Calculated properties

Q: What does r2SCAN give for pyrochlore Lu2Ge2O7 (Fd-3m) (at 300 K)?
A: The median free path (heat carriers) is 34 nm, the median speed (heat carriers) is 3.5 km/s and the median lifetime (heat carriers) is 9.6 ps.

Q: What does r²SCAN+U give for Mg17 Mn3 O25 V5 (Cm, no. 8)?
A: The net magnetic moment is 0.00 μB per atom.

Q: What does r2SCAN give for SrTiF6·2H2O (P21/c) (remark: without LO-TO splitting)?
A: The highest zone-center phonon frequency is 3776 cm⁻¹.

Q: What does r²SCAN+rVV10 give for Cs4 Ir1 O4 (I4/m, no. 87)?
A: The theoretical least direct gap is 1.04 eV and the theoretical band gap with spin-orbit coupling is 0.86 eV.

Task: estimate the r2SCAN result for CaBiO3 (P21/c).
Answer: nearest neighbours (Bi–O) 2.10 Å and nearest neighbours (Ca–O) 2.33 Å

Q: What does r2SCAN give for B1 Bi1 Ga2 O6 (C2/c, no. 15)?
A: The quadrupole coupling size (Ga) is 37.6 MHz, the highest NQR line (Ga) is 18.9 MHz, the field gradient Vzz (B) is -0.21 ×10²¹ V/m², the field gradient's asymmetry (B) is 0.43, the quadrupole coupling size (B) is 0.206 MHz and the highest NQR line (B) is 0.106 MHz.

Task: estimate the HSE06 result for NiSn (P63/mmc).
Answer: lowest optical phonon at the zone centre (negative if imaginary) 134.1 cm⁻¹

Task: estimate the r2SCAN result for Sc2Mg3Cu4 (P-3m1).
Answer: mean Bader basin volume (Sc) 12.2 Å³, mean Bader basin volume (Mg) 6.5 Å³ and mean Bader basin volume (Cu) 26.5 Å³

Q: What does r²SCAN+rVV10 give for Ag1 B1 Ba1 Se3 (C2/m, no. 12)?
A: The energy above hull is 52 meV/atom, the cohesive energy is 4.20 eV/atom and the density is 5.37 g/cm³.

Q: What does r²SCAN+U give for Cr1 Cs2 F6 In1 (Fm-3m, no. 225)?
A: The mean Bader basin volume (Cs) is 33.8 Å³, the mean Bader basin volume (In) is 24.5 Å³, the mean Bader basin volume (Cr) is 7.5 Å³ and the mean Bader basin volume (F) is 15.0 Å³.

Task: estimate the r2SCAN result for As1 O25 Ta9 (I-4, no. 82).
Answer: electron density of states mass 1.8 m_e, effective density of conduction states at 300 K 5.8e+19 per cm³, distance to the next conduction band 0.34 eV, hole mass 11 m_e, hole density of states mass 8.0 m_e and effective density of valence states at 300 K 5.7e+20 per cm³

Q: What does SCAN give for Li1 Pd1 Ti1 Tl1 (F-43m, no. 216) (cell parameters taken from LiTiPdAl)?
A: The theoretical band gap is 0.81 eV.

Q: What does RPA give for rock-salt NbC (r²SCAN-relaxed geometry)?
A: The formation energy is -0.66 eV per atom.
In the lab, it shows a formation enthalpy of -140.45 kJ/mol (298 K).

Q: What does r²SCAN+U shifted to the HSE06 gap give for GaCrMoO6 (P42nm)?
A: The refractive index at long wavelengths is 2.52, the electronic permittivity is 6.35, the refractive index at 589 nm is 2.77, the birefringence at long wavelengths is 0.112, the birefringence at 589 nm is 0.068 and the onset of direct absorption at 1 per μm is 2.29 eV.

Task: estimate the PBEsol result for BeCdSi2As4 (I-4).
Answer: density 4.671 g/cm³, mean distance to the nearest neighbour 2.345 Å, lattice constant a 5.575 Å, lattice constant c 10.92 Å and mean distance from the Be site to its 4 nearest neighbours 2.288 Å

Q: What does Boltzmann equation in r²SCAN give for ordered ZnSe0.5S0.5 (P-4m2, no. 115)?
A: The share of the lattice thermal conductivity that is tunnelling between modes at 300 K by the Boltzmann equation in r2SCAN is 0.40 %, the ratio of the best direction's lattice thermal conductivity to the worst's at 300 K by the Boltzmann equation in r2SCAN is 1.14, the lattice thermal conductivity in its worst direction at 300 K by the Boltzmann equation in r2SCAN is 17.57 W/(m K), the mean width of the phonons, as a share of their frequency, at 300 K by the Boltzmann equation in r2SCAN is 1.35 % and the mean lattice thermal conductivity at 300 K by the Boltzmann equation in r2SCAN is 19.21 W/(m K).